Calculated properties

With r2SCAN meta-GGA, we obtain for gold indium antimonide (Au$_{5}$In$_{2}$Sb$_{2}$) (space group P$\bar{1}$) a real part of the dielectric function at 633 nm of -29 and an ε″(633 nm) of 19.

With r²SCAN+rVV10, we obtain for AsTe (space group Fm$\bar{3}$m) a real part of the dielectric function at 633 nm of -39 and an ε″(633 nm) of 6.6.

With r2SCAN meta-GGA, we obtain for calcium iridium copper nitride (Ca$_{2}$IrCuN) (space group P4/mmm) a real part of the dielectric function at 633 nm of -4.8 and an ε″(633 nm) of 12.

With r2SCAN meta-GGA, we obtain for strontium palladium tin boride (Sr$_{2}$Pd$_{6}$SnB) (space group R$\bar{3}$m) a real part of the dielectric function at 633 nm of -0.01 and an ε″(633 nm) of 17.

Calculations on the Sc-Mg-Ir compound Sc$_{4}$MgIr$_{3}$ (space group R$\bar{3}$m) with r2SCAN meta-GGA yield a real part of the dielectric function at 633 nm of -7.0 and an ε″(633 nm) of 19.

Calculations on stage-2 LiC$_{12}$ with r²SCAN+rVV10 yield a real part of the dielectric function at 633 nm of -0.48 and an ε″(633 nm) of 2.1.

With r2SCAN meta-GGA, we obtain for calcium osmium phosphide (CaOs$_{2}$P$_{2}$) (space group I4/mmm) a real part of the dielectric function at 633 nm of 9.7 and an ε″(633 nm) of 7.5.

Calculations on the Sc-Pt-Sn compound Sc$_{3}$Pt$_{4}$Sn$_{4}$ (space group Immm) with r2SCAN meta-GGA yield a real part of the dielectric function at 633 nm of 5.6 and an ε″(633 nm) of 20.